Q: What does r2SCAN meta-GGA give for intermetallic NbCoGa in P63/mmc, no. 194?
A: The magnetic moment per atom is 0.0 Bohr magnetons per atom.

Q: What does r2SCAN meta-GGA give for VMn11Ga2Al2 in R-3m?
A: The magnetic moment per atom is 1.0 Bohr magnetons per atom.

Task: estimate the r²SCAN+rVV10 result for C12H14N2NiO4 in C2/c, no. 15.
Answer: magnetic moment per atom 0.0 Bohr magnetons per atom

Task: estimate the r²SCAN+U result for barium strontium titanium fluoride (BaSrTiF6) in P2/c, no. 13.
Answer: magnetic moment per atom 0.0 Bohr magnetons per atom

Task: estimate the rMS-RPBEl result for hexagonal iron germanide (uniaxially strained by +2.4% along [11-20], zero transverse strain).
Answer: magnetic moment per atom 0.7 Bohr magnetons per atom
When unstrained FeGe (B20, P213) is measured, the saturation moment per atom is 0.5 μB (bulk, field-saturated helimagnet).

Task: estimate the r2SCAN meta-GGA result for niobium molybdenum oxide (NbMoO2) in P21, no. 4.
Answer: magnetic moment per atom 0.0 Bohr magnetons per atom

Q: What does DFT (PBEsol) give for manganese chromium selenide (MnCr2Se4) in P-1, no. 2 (-3% (001) biaxial strain)?
A: The magnetic moment per atom is 0.0 Bohr magnetons per atom.

Q: What does r2SCAN meta-GGA give for intermetallic Ta3Nb2Ir15 in R-3m, no. 166?
A: The magnetic moment per atom is 0.0 Bohr magnetons per atom.